Calculated properties

With DFT-r2SCAN, we obtain for Ni2TaAl [Fm-3m] a superconducting gap of 0.66 meV, a gap spread of 36 %, a London penetration depth of 64 nm, a coherence length of 71 nm, a Sommerfeld coefficient with phonon enhancement of 8.7 mJ/(K² mol of formula units) and a states of both spins at Fermi level of 0.50 per eV per atom. When it is measured, the Sommerfeld coefficient is 10.008 mJ/(mol K²) (Heusler).